Computed values

At the r2SCAN+rVV10 level, K2Ag2GeSe4 (space group Fddd) shows a m_e* (DOS) of 0.23 m₀, a conduction band effective density of states N_c at 300 K of 2.8e+18 cm^-3, an energy distance from the lowest conduction band to the next of 0.80 eV, an effective hole mass of 0.97 m₀, a hole DOS effective mass of 2.0 m₀ and a N_V (300 K) of 7.3e+19 cm^-3.